* ordered Mg0.5Zn0.5O [R-3m]: RPBE (remark: doubtful: it includes the strain energy of another functional's geometry) energy per atom referenced to the Pmm2 structure 1.99 meV/atom